DFT results

formula & symmetry & case & theory & band gap of the bands used, in HSE06 with spin-orbit coupling [eV] \\
\hline
rhombohedral Ag$_3$NO$_3$Se & R3c & - & r2SCAN's bands fitted to HSE06's (with spin-orbit coupling) & 2.03 \\
trigonal CsCu$_3$O$_2$ & P$\bar{3}$m1 & temperature: 900, bands: hse06, carriers: electrons, doping: 19 & r2SCAN's bands fitted to HSE06's (with spin-orbit coupling) & 2.76 \\